r2SCAN+rVV10, against HSE06's band edges predicts that fluorine at an interstitial site in WSn<sub>3</sub>O<sub>6</sub> (C2/c) has a donor level below the CBM of 1.37 eV, an acceptor charge transition level referenced to the VBM of 1.28 eV and an ionization energy of the deepest defect level, measured from the nearer band edge of 1.28 eV. DFT-r2SCAN gives InCo<sub>5</sub>Y<sub>12</sub> (Immm) an elastic shear modulus of 30.7 GPa, a Young's modulus E of 77.6 GPa, a Poisson's ratio ν of 0.27, a density of 5.47 g cm⁻³, a hydrostatic bulk modulus of 55.0 GPa and a Ranganathan–Ostoja-Starzewski anisotropy index of 0.08. DFT-r2SCAN predicts that BaSi<sub>2</sub>P<sub>2</sub> (P4<sub>2</sub>mc) has an average Ba vibrational frequency ω<sub>av</sub> of 78 cm⁻¹, an average Si vibrational frequency ω<sub>av</sub> of 325 cm⁻¹ and an average P vibrational frequency ω<sub>av</sub> of 264 cm⁻¹. r2SCAN+rVV10 gives Tl<sub>4</sub>As (P4/nbm) an average Bader volume of Tl of 30.3 Å^3 and an average Bader volume of As of 26.9 Å^3. PET-OMat-S+D3(BJ) (machine-learned potential) gives GaInBP<sub>3</sub> (P3m1) (uniaxial strain ε = -1% along [0001]) an atomic volume of 19 Å3/atom. DFT-r2SCAN predicts that Ga<sub>2</sub>Ca<sub>5</sub>P<sub>4</sub> (Cmce) has a density of states within about 0.4 eV of the Fermi energy of 0.158 states/eV per atom. r2SCAN+rVV10 gives Pa2TeCl8 (C2/m) an E<sub>form</sub> of -1.9 eV/atom. DFT-r2SCAN predicts that SnAu<sub>6</sub>Sb (I4/mmm) has an Au 5d PDOS per atom integrated over occupied states of 9.7, an E<sub>F</sub>-referenced center of mass of the occupied Au 5d partial DOS of -4.60 eV, a Sn 5s PDOS per atom integrated over occupied states of 1.7, an E<sub>F</sub>-referenced center of mass of the occupied Sn 5s partial DOS of -7.23 eV, a Sn 5p PDOS per atom integrated over occupied states of 2.6 and an E<sub>F</sub>-referenced center of mass of the occupied Sn 5p partial DOS of -4.45 eV. DFT-r2SCAN predicts that the (101) surface of EuPd2Si2 (I4/mmm) (ending in Eu over Pd and, on the other side, ending in Pd over Si) has a mean surface excess energy per unit area of 1.35 J m-2 and an azimuthally averaged mean surface stress (tensile > 0) of 0.9 N/m. DFT-r2SCAN gives Ag<sub>3</sub>PdSr<sub>2</sub> (Pmm2) a width of the hyperbolic region of 0.00 eV and an interband ε<sub>2</sub> averaged over 800–2500 nm of 12. HSE06 with spin–orbit coupling gives BiCuSnS4 (Imma) an intrinsic Seebeck coefficient along the a axis at room temperature of -346 uV/K, an intrinsic Seebeck coefficient along the a axis at 600 K of -190 uV/K, an intrinsic Seebeck coefficient along the a axis at 900 K of -146 uV/K, a Seebeck coefficient S<sub>b</sub> of the undoped material at room temperature of -196 uV/K, a Seebeck coefficient S<sub>b</sub> of the undoped material at 600 K of -85 uV/K and a Seebeck coefficient S<sub>b</sub> of the undoped material at 900 K of -60 uV/K. Boltzmann equation in r2SCAN predicts that pyrite-type MgSe2 (Pa-3) (temperature: 300) has an average lattice thermal conductivity at room temperature (r2SCAN) of 6.4 W m⁻¹ K⁻¹, a worst-direction phonon thermal conductivity k<sub>ph</sub> at room temperature (Boltzmann transport, r2SCAN) of 6.36 W m⁻¹ K⁻¹, a κ<sub>L</sub> anisotropy (max/min) at room temperature from the r²SCAN phonon BTE of 1.00, a mean relative spectral width of the phonon modes at room temperature from Boltzmann transport theory at the r²SCAN level of 1.26 % and a coherence fraction κ<sub>C</sub>/(κ<sub>P</sub> + κ<sub>C</sub>) at room temperature from r2SCAN BTE calculations of 2.41 %. r2SCAN+rVV10 gives amorphous Al54B25Si16Sr5 oxide (remark: a learned potential made the glass; this method failed its lab check; its conductivities tend to be low) a κ<sub>AF</sub> at room temperature of 0.931 W m⁻¹ K⁻¹ and a D<sub>th</sub> at room temperature of 0.448 mm²/s. DFT-PBEsol predicts that In<sub>8</sub>Pd<sub>2</sub>Ce (C2/m) has a calculated bandgap energy of 0.0 eV. DFT-r2SCAN gives CuLa<sub>3</sub>GeS<sub>7</sub> (P6<sub>3</sub>) a total (electronic + ionic) dielectric constant of 15. DFT-r2SCAN predicts that Zr<sub>2</sub>AlNi<sub>2</sub>N<sub>5</sub> (C2/m) has an atomic volume of 10 Å3/atom.